Calculated properties

| Crystal | Space group | System | Method | ΔH_sol(Cu) [eV] | Heat of solution of copper at its solubility limit [eV] | Misfit volume of Cu [Å³] | ΔH_sol(saturation) − ΔH_sol(elemental reference) [eV] |
|---|---|---|---|---|---|---|---|
| Zr2NbC3 | Immm, No. 71 | dilute Cu impurity | DFT (r2SCAN) | 2.67 | 2.67 | 9.0 | 0.00 |